formula, space group, theory, average electron effective mass [mₑ]
monoclinic Mg2ZnSSeTe, C2, optB88-vdW, 0.18
monoclinic SiTeI, C2/m, r2SCAN+rVV10, 0.24